Calculated properties

| Crystal | Symmetry | Method | Remark | Result |
|---|---|---|---|---|
| IrPt2Al2 | C2/m | MACE-MPA-0 (machine-learned potential) | - | cell volume (10 atoms) 155.2 Å³ |
| B3 beryllium selenide | - | revTPSS | - | conventional cell volume (8 atoms) 138.0 Å³; volume per atom 17.25 Å³ |
| La2Pd2Zn | P4/mbm | r2SCAN meta-GGA | - | cell volume V (10 atoms) 237.2 Å³ |
| GaSe | C2/m | PET-OMat-S+D3(BJ) (machine-learned potential) | - | unit cell volume (8 atoms) 195.3 Å³ |
| trigonal Zn₂KCsAs₂ | P-3m1, no. 164 | PET-MAD-S 1.6 (machine-learned potential) | - | volume of the unit cell 170.2 Å³; number of atoms in the cell 6; volume per atom 28.36 Å³ |
| Y4IrGe8 | Pmm2 | r2SCAN meta-GGA | - | cell volume 271.1 Å³; number of formula units Z 1; volume per atom 20.85 Å³ |
| rhombohedral ordered ZnS₀.₅Te₀.₅ | R3m, no. 160 | optPBE-vdW | - | conventional cell volume (hexagonal axes) 601.2 Å³; number of atoms in the cell 24 |
| half-Heusler SnPtMn | - | r2SCAN meta-GGA | - | conventional cell volume 239.0 Å³; number of atoms in the cell 12 |
| tetragonal Zr₃Sr₄O₁₀ | I4/mmm, no. 139 | rigid-ion Morse (force field) | - | cell volume V 509.4 Å³; number of formula units Z 2 |
| γ-TiAl | P4/mmm | DFT (PBEsol) | - | volume of the conventional unit cell (2 atoms) 31.51 Å³ |
| triclinic Sn₂Ge₂Te₃Se₅ | P1, no. 1 | DFT (PBEsol) | - | conventional cell volume 367.4 Å³; number of formula units Z 1 |
| AlSb | F-43m | r2SCAN+rVV10 | - | unit cell volume 233.7 Å³; number of atoms in the cell 8 |
| rhombohedral silicon dioxide | R-3, no. 148 | r2SCAN meta-GGA | - | unit cell volume (hexagonal axes, Z = 18) 965.0 Å³ |
| orthorhombic ZnMg₂O₃ | Immm, no. 71 | DFT (PBEsol) | - | volume of the unit cell (12 atoms) 114.8 Å³; volume per atom 9.563 Å³ |
| monoclinic SiPN₃ | P2₁, no. 4 | HSE06 hybrid DFT | - | conventional cell volume 112.0 Å³; number of formula units Z 2 |
| Mn2Fe3AlS8 | R-3m | HSE06 hybrid DFT | - | volume of the unit cell (hexagonal axes, Z = 3) 795.4 Å³ |
| monoclinic ferric arsenate | P2₁/c, no. 14 | r2SCAN+rVV10 | - | cell volume (Z = 4) 295.7 Å³ |
| tetragonal Co₆FeW | P4/mmm, no. 123 | DFT (PBEsol) | not the ground state; doubtful | unit cell volume 85.78 Å³; number of atoms in the cell 8 |
| triclinic KSb₂Cl₇ | P-1, no. 2 | r2SCAN+rVV10 | - | volume of the unit cell (Z = 2) 576.6 Å³; volume per atom 28.83 Å³ |
| trigonal Hg₂Cd₂SeTe₃ | P3m1, no. 156 | HSE03 | - | unit cell volume 271.9 Å³; number of formula units Z 1 |
| monoclinic Sn₆PtSb | C2/m, no. 12 | r2SCAN meta-GGA | - | volume of the unit cell (32 atoms) 951.0 Å³; volume per atom 29.72 Å³ |
| In3Ga4AlAs8 | Pm | DFT (PBEsol) | - | conventional cell volume 395.8 Å³; number of formula units Z 1 |
| tetragonal InAlAu₂Ti₂ | P-4m2, no. 115 | MS1 | - | unit cell volume (6 atoms) 117.3 Å³; volume per atom 19.54 Å³ |
| trigonal In₃AlN₂As₂ | P3m1, no. 156 | DFT (PBE) | - | cell volume 164.9 Å³; number of formula units Z 1; volume per atom 20.61 Å³ |
| tetragonal NiMnVTi | P4mm, no. 99 | PET-OMat-S (machine-learned potential) | - | volume of the conventional unit cell 50.73 Å³; number of formula units Z 1 |
| orthorhombic Sn₆Hf₅Sc₅ | Amm2, no. 38 | r2SCAN meta-GGA | - | volume of the unit cell (32 atoms) 710.1 Å³ |
| tetragonal GaPt₂TiSr | I-4m2, no. 119 | DFT (PBEsol) | - | unit cell volume 196.6 Å³; number of atoms in the cell 10 |
| orthorhombic W₂VSi₆ | Fmmm, no. 69 | SevenNet-0 (machine-learned potential) | - | volume of the conventional unit cell 483.0 Å³; number of formula units Z 4 |
| tetragonal C4A3$ | I-4, no. 82 | r2SCAN meta-GGA | - | volume of the conventional unit cell (Z = 2) 793.3 Å³ |
| Ag2CdGeS4 | I-4 | r2SCAN meta-GGA | - | unit-cell volume (Z = 2) 369.0 Å³; volume per atom 23.06 Å³ |
| orthorhombic Fe₂S | Cmcm, no. 63 | r2SCAN+rVV10 | - | cell volume 187.0 Å³; number of atoms in the cell 12 |
| cubic SnMgLi₂ | F-43m, no. 216 | PET-OMat-S (machine-learned potential) | - | unit cell volume (16 atoms) 312.0 Å³ |